| Compound | Space group | Functional | Result |
|---|---|---|---|
| KY₂CuS₄ | Cmcm | PET-OMAD-S+D3(BJ) (machine-learned potential) | cell volume (32 atoms) 672.2 Å³; volume per atom 21.01 Å³ |
| Ho2Sn2O7 | Fd-3m | r²SCAN | cell volume 1112 Å³; number of atoms in the cell 88; volume per atom 12.64 Å³ |
| Lu₃BiO₄Br₄ | I4mm | SevenNet-l3i5+D3(BJ) (machine-learned potential) | cell volume 481.6 Å³; number of atoms in the cell 24; volume per atom 20.07 Å³ |
| MnNb₄O₁₂ | P1 | r2SCAN+U | cell volume (17 atoms) 212.0 Å³ |
| Zr₂SiGe | Pmc2₁ | PET-OMat-S (machine-learned potential) | cell volume 146.9 Å³; number of formula units Z 2 |
| BaAgSnSb | Cmcm | MACE-MPA-0 (machine-learned potential) | cell volume (Z = 4) 493.8 Å³ |
| Ca2ZnNi2 | C2/m | HISS | cell volume 194.1 Å³; number of atoms in the cell 10; volume per atom 19.41 Å³ |
| V₄Ir₅Ga | P4/mmm | r²SCAN | cell volume (10 atoms) 137.7 Å³ |
| ordered NaLiCdSe₁.₅S₀.₅ | C2 | GGA-PBEsol | cell volume 454.9 Å³; number of atoms in the cell 20; volume per atom 22.75 Å³ |
| Hg₂ZnTe₃ | I4/mmm | r2SCAN+D3(BJ) | cell volume 314.5 Å³; number of formula units Z 2 |
| tetragonal perovskite SrSnO₃ | - | rSCAN | cell volume 265.1 Å³; number of atoms in the cell 20 |
| As₄Te₃ | R-3m | r2SCAN+rVV10 | cell volume (hexagonal axes) 557.1 Å³; number of formula units Z 3 |
| Rb2AcScS4 | P2/m | r2SCAN+rVV10 | cell volume 226.8 Å³; number of atoms in the cell 8 |
| CdGe₂I₆ | C2/m | r2SCAN+rVV10+SOC | cell volume 644.2 Å³; number of atoms in the cell 18 |
| Ba2NBr | R-3m | r2SCAN+rVV10 | cell volume (hexagonal axes, Z = 3) 345.4 Å³ |
| Ni₃Sn | I4/mmm | TM | cell volume (8 atoms) 99.50 Å³ |